Ag1 Cu4 Nb1 (F-43m, no. 216) / DFT (LDA) / cell volume V (24 atoms): 304.2 Å³ / volume per atom: 12.68 Å³
Ge2 Si1 Sn1 (I-42d, no. 122) / DFT (LDA) / cell volume: 377.3 Å³ / number of formula units Z: 4
Ru1 Y1 (P6_3/mmc, no. 194) / MACE-MPA-0 (machine-learned potential) / volume of the conventional unit cell: 94.81 Å³ / number of formula units Z: 2 / volume per atom: 23.70 Å³
Hf1 O4 Sn1 (Cmmm, no. 65) / DFT-PBE / unit-cell volume (12 atoms): 152.4 Å³
Al3 Ir2 Rh1 (P4/mmm, no. 123) / DFT-r2SCAN / volume of the unit cell: 80.13 Å³ / number of atoms in the cell: 6
Be1 Cd4 Se5 (I-4, no. 82) / PET-OMAD-S+D3(BJ) (machine-learned potential) / unit cell volume (Z = 2): 490.8 Å³
AlTiSiN (P63mc) / DFT-PBEsol / unit cell volume (Z = 2): 95.37 Å³
orthorhombic perovskite potassium niobate / DFT-r2SCAN / conventional cell volume (10 atoms): 130.2 Å³
Ca3Ag2Al (P4/mmm) / DFT-HSE06 / unit cell volume (6 atoms): 157.3 Å³
Al2 Mg1 Te4 (P-42m, no. 111) / r2SCAN+rVV10 / unit-cell volume: 224.2 Å³ / number of atoms in the cell: 7
As2 C2 Nb3 Ti3 (Cm, no. 8) / DFT-PBEsol / unit cell volume: 277.1 Å³ / number of atoms in the cell: 20
Co2 Ge2 Mo1 Pd1 (P4mm, no. 99) / DFT-PBEsol / conventional cell volume: 80.05 Å³ / number of atoms in the cell: 6 / volume per atom: 13.34 Å³
Bi1 In1 Ir1 (F-43m, no. 216) / DFT (LDA) / unit-cell volume: 267.1 Å³ / number of formula units Z: 4
Na1 O4 Tl2 V1 (P2_1/m, no. 11) / r2SCAN+rVV10 / unit cell volume (Z = 2): 269.6 Å³
Li2Pt3B (P4332) / PET-OMAD-S (machine-learned potential) / conventional cell volume (Z = 4): 307.8 Å³
RbK3Na2P2 (P3m1) / MACE-MPA-0 (machine-learned potential) / unit cell volume: 250.1 Å³ / number of formula units Z: 1
Ba1 O6 Sr1 Zr2 (Cmmm, no. 65) / DFT-PBEsol / unit-cell volume: 284.9 Å³ / number of atoms in the cell: 20
K1 O3 Os1 (Fd-3m, no. 227) / r2SCAN+rVV10 / conventional cell volume (80 atoms): 1102 Å³
EuPdRuGe2 (I-4m2) / MACE-MPA-0 (machine-learned potential) / unit cell volume: 191.4 Å³ / number of atoms in the cell: 10
Mg2Si (Fm-3m) / DFT-PBE / unit-cell volume (Z = 4): 257.3 Å³
YIrZn (Cmcm) / r2SCAN+SOC / unit cell volume: 226.1 Å³ / number of atoms in the cell: 12
As1 Ba1 O2 Ta1 (P4/mmm, no. 123) / SevenNet-l3i5 (machine-learned potential) / volume of the conventional unit cell (Z = 1): 89.71 Å³
Fe1 Nb1 Sn1 (F-43m, no. 216) / DFT-r2SCAN / cell volume (Z = 4): 219.7 Å³ / volume per atom: 18.31 Å³
Ag1 F3 Mg1 (R-3c, no. 167) / DFT-r2SCAN / unit cell volume (hexagonal axes): 357.3 Å³ / number of atoms in the cell: 30
Li2FeIn(P2O7)2 (P1) / r2SCAN+U / volume of the unit cell (Z = 1): 267.7 Å³
Al31 O48 Rh1 (R3, no. 146) / DFT-r2SCAN / unit cell volume (hexagonal axes): 2057 Å³ / number of atoms in the cell: 240
As3 Ir4 Sb1 Te4 (P1, no. 1) / DFT-HSE06 / unit cell volume: 242.1 Å³ / number of atoms in the cell: 12
Fe1 Nb1 Si1 (Pnma, no. 62) / DFT-PBEsol / unit cell volume (12 atoms): 157.8 Å³
Hf1 Ir2 Mg1 (Fm-3m, no. 225) / r2SCAN-L / unit cell volume (Z = 4): 257.7 Å³ / volume per atom: 16.11 Å³
Ag2 Hf1 Pt3 Se6 (P-3m1, no. 164) / r2SCAN+rVV10 / volume of the conventional unit cell: 249.2 Å³ / number of atoms in the cell: 12 / volume per atom: 20.77 Å³
Co2 Lu6 Sn1 (Immm, no. 71) / DFT-PBE / cell volume (36 atoms): 841.3 Å³ / volume per atom: 23.37 Å³
Ag1 Bi4 Cu2 (R-3m, no. 166) / MACE-MPA-0 (machine-learned potential) / cell volume (hexagonal axes): 526.6 Å³ / number of atoms in the cell: 21